r2SCAN+rVV10 gives CaS4Sn2 (Ama2) a m_e* (DOS) of 0.90 m_0, an effective density of states for electrons at T = 300 K of 2.1e+19 per cm³, a gap to the next-higher conduction band of 0.59 eV, an effective mass of holes of 0.64 m_0, a hole density-of-states effective mass of 0.63 m_0 and an effective valence band density of states (300 K) of 1.3e+19 per cm³. DFT (r2SCAN) predicts that IrLaRuSi2 (I-4m2) has a reflectance at a wavelength of 450 nm of 39 %, a reflectance at a wavelength of 550 nm of 44 %, a reflectance at a wavelength of 633 nm of 44 % and a reflectance at a wavelength of 650 nm of 44 %. r2SCAN shifted to the HSE06 gap predicts that LuYN2 (R-3m) has a n_⊥c (λ = 589 nm) of 3.16 and an index of refraction along c at a wavelength of 589 nm of 3.17. DFT (r2SCAN) predicts that NbPt2Ru (P4/mmm) has an incompressibility of 286 GPa. MACE-MPA-0 (machine-learned potential) gives MnPd5 (P4/mmm) (remark: not the ground state) a lowest optical phonon frequency at Γ (imaginary shown as negative) of 74.12 cm-1. r2SCAN+rVV10 gives Pb(001) on rhombohedral perovskite-structured LaAlO3(10−10) (remark: this method failed a lab check: a work of adhesion's change between two substrates) a work of separation of 0.48 J m⁻², a work of adhesion (limited to the metal's work of cohesion) of 0.48 J m⁻² and a contact angle θ of 88 deg. DFT (r2SCAN) predicts that the (100) facet of La3O3Sn (C2/m) (O termination above Sn) has an outward shift δz of outer O atoms with respect to mid-slab of -0.21 Å. r2SCAN+rVV10 predicts that C4H5N3I2 (P-1) has a C 2p PDOS per atom integrated over occupied states of 2.8, a normalized first moment of the occupied C 2p projected density of states about the VBM of -4.90 eV, a H 1s PDOS per atom integrated over occupied states of 0.7, a normalized first moment of the occupied H 1s projected density of states about the VBM of -5.23 eV, a N 2p PDOS per atom integrated over occupied states of 3.1 and a normalized first moment of the occupied N 2p projected density of states about the VBM of -4.65 eV. r2SCAN with HSE06 band edges gives Se on S's site in Au3SbS3 (R3c) (in the growth that favours it most) a ΔH_f (E_F = E_VBM + E_g/2) of 0.06 eV. DFT (r2SCAN) predicts that BCa2GePd6 (R-3m) has a Ca 3d contribution to N(E_F) in states per eV per Ca atom of 0.20, a Pd 4d contribution to N(E_F) in states per eV per Pd atom of 0.18, a Ge 4s contribution to N(E_F) in states per eV per Ge atom of 0.018, a Ge 4p contribution to N(E_F) in states per eV per Ge atom of 0.61 and a B 2p contribution to N(E_F) in states per eV per B atom of 0.54. DFT (r2SCAN) gives IrSiTa (F-43m) (-4.5% uniaxial strain along [111]) an energy relative to the unstrained structure of 35.05 meV atom⁻¹ and a uniaxial stress (tension positive) of -14.44 GPa. DFT (r2SCAN) predicts that IrNi4Pt4 (I4/mmm) has a formation energy of -0.06 eV atom⁻¹.